First-principles data

formula & symmetry & system & experiment & theory & remark & result \\
\hline
W8Pt & I4/mmm & - & - & r²SCAN & - & average DOS within approximately ±0.2 eV of the Fermi level 0.737 states/eV per atom \\
Ta5WC6 & #12 & (100) facet, 14.1 Å film & - & optPBE-vdW & - & average DOS within approximately ±0.2 eV of the Fermi level 0.325 states/eV per atom \\
ZnZr2Sn & #139 & on the lattice of MgZr2Sn & - & r2SCAN+SOC & - & average DOS within approximately ±0.2 eV of the Fermi level 0.580 states/eV per atom; Fermi-surface average of vF 4.860 10⁵ m/s \\
HfZrSnSe6 & #156 & - & - & LAK & - & average DOS within approximately ±0.2 eV of the Fermi level 0.325 states/eV per atom \\
Ca3CuAl3Sn2 & #189 & - & - & r²SCAN & - & average DOS within approximately ±0.2 eV of the Fermi level 0.248 states/eV per atom \\
Nb3WMo4 & #123 & - & - & rMS-RPBEl & - & average DOS within approximately ±0.2 eV of the Fermi level 0.519 states/eV per atom \\
YbNi2Si2 & I4/mmm & (100) surface, 7.8 Å film & - & r²SCAN & doubtful & average DOS within approximately ±0.2 eV of the Fermi level 1.689 states/eV per atom \\
Pt4Pd3Si & I4/mmm & +3.38% shear strain between [110] and [001] & - & HSEsol & - & average DOS within approximately ±0.2 eV of the Fermi level 0.699 states/eV per atom; strain energy 4.054 meV/atom; shear stress component 2.694 GPa \\
NiRh4Al5 & #83 & - & - & HSE12s+SOC & - & average DOS within approximately ±0.2 eV of the Fermi level 0.246 states/eV per atom \\
Cu3BiSe4 & #121 & - & - & AM05 & - & average DOS within approximately ±0.2 eV of the Fermi level 0.614 states/eV per atom \\
Au4Ga3Bi3 & #156 & - & - & r²SCAN & - & average DOS within approximately ±0.2 eV of the Fermi level 0.389 states/eV per atom; c11 97.60 GPa; c12 72.37 GPa; c13 60.01 GPa; c33 79.69 GPa; c44 0.13 GPa \\
Cu2CoSn & F-43m & - & - & rev-vdW-DF2 & - & average DOS within approximately ±0.2 eV of the Fermi level 0.679 states/eV per atom; Fermi-surface average of vF 4.761 10⁵ m/s \\
Ti2Si & #140 & - & - & r2SCAN+SOC & - & average DOS within approximately ±0.2 eV of the Fermi level 0.443 states/eV per atom \\
TiP & P-6m2 & - & - & LDA (VWN) & - & average DOS within approximately ±0.2 eV of the Fermi level 1.379 states/eV per atom; Fermi-surface average of vF 2.077 10⁵ m/s; spin polarization ratio near the Fermi energy -0.74 %; max. atomic spin moment ms 0.193 Bohr magnetons \\
InAl2C & P63/mmc & at 4 GPa & - & HSE06 & - & average DOS within approximately ±0.2 eV of the Fermi level 0.114 states/eV per atom \\
FeCoPb & #194 & - & - & LDA & - & average DOS within approximately ±0.2 eV of the Fermi level 1.337 states/eV per atom; spin polarization ratio near the Fermi energy -63.56 %; max. atomic spin moment ms 2.620 Bohr magnetons \\
TiIn & #123 & on the lattice of MnIn & - & HSE06 & - & average DOS within approximately ±0.2 eV of the Fermi level 0.557 states/eV per atom; Fermi-surface average of vF 5.148 10⁵ m/s \\
Y2AuAg & #38 & - & - & BLYP & - & average DOS within approximately ±0.2 eV of the Fermi level 0.793 states/eV per atom; Fermi-surface average of vF 3.420 10⁵ m/s \\
Mg4ZrZn5 & P4/mmm & - & - & TASK & doubtful & average DOS within approximately ±0.2 eV of the Fermi level 0.277 states/eV per atom \\
Ag3CuAl2 & - & (110) film, about 9 Å thick (on the ordered crystal's own axes), with Pt for the outermost Ag & - & HSE06 & doubtful & average DOS within approximately ±0.2 eV of the Fermi level 0.218 states/eV per atom \\
TaNbSi2C4 & P3m1 & -4.5% biaxial strain in the (10-10) plane & - & PBEsol & doubtful & average DOS within approximately ±0.2 eV of the Fermi level 0.314 states/eV per atom \\
HfTaSi & #139 & (001) facet, 21.7 Å film & - & WC & - & average DOS within approximately ±0.2 eV of the Fermi level 0.576 states/eV per atom \\
L10 VRh & - & at 9 GPa & - & WC & - & average DOS within approximately ±0.2 eV of the Fermi level 1.055 states/eV per atom; Fermi-surface average of vF 4.520 10⁵ m/s \\
WPt2Al & #123 & on the lattice of WRh2Al & - & PBEsol+SOC & - & average DOS within approximately ±0.2 eV of the Fermi level 0.663 states/eV per atom; Fermi-surface average of vF 3.917 10⁵ m/s \\
Pd4Au5 & - & slab cut parallel to the (001) plane, about 12 Å thick ({100} on the underlying cubic axes), with Ag for the outermost Au & - & HSE12 & - & average DOS within approximately ±0.2 eV of the Fermi level 0.256 states/eV per atom \\
ZrWAlC & #164 & - & - & LDA & - & average DOS within approximately ±0.2 eV of the Fermi level 0.357 states/eV per atom \\
LiYbAu2P2 & #164 & - & - & WC & - & average DOS within approximately ±0.2 eV of the Fermi level 1.347 states/eV per atom \\
Pt3PdSi2 & #8 & - & - & PBEsol & - & average DOS within approximately ±0.2 eV of the Fermi level 0.472 states/eV per atom; free-carrier plasma energy averaged over all directions 6.183 eV; direction-averaged resistivity scaling figure of merit (ρ0λ) 10.15 10⁻¹⁶ Ω m² \\
Hf4AuGeC2 & P-6m2 & -1.5% biaxial strain in the (0001) plane & - & HSE06 & - & average DOS within approximately ±0.2 eV of the Fermi level 0.393 states/eV per atom; strain energy 7.329 meV/atom; direction-averaged in-plane stress σip (positive for tension) -4.900 GPa \\
Nb4GaC2 & #166 & - & - & PBEsol & - & average DOS within approximately ±0.2 eV of the Fermi level 0.413 states/eV per atom \\
Au3AsTe4 & I-42m & - & - & LDA & - & average DOS within approximately ±0.2 eV of the Fermi level 0.469 states/eV per atom \\
Ni3Fe & #47 & - & Ni3Fe (phase not stated): ordered moment 2.97 μB (for Fe, ordered alloy, order about 0.9 assumed, neutron diffraction) & PBEsol+SOC & - & average DOS within approximately ±0.2 eV of the Fermi level 1.046 states/eV per atom; max. atomic spin moment ms 2.700 Bohr magnetons; maximum absolute m_orb over all atomic sites 0.055 Bohr magnetons \\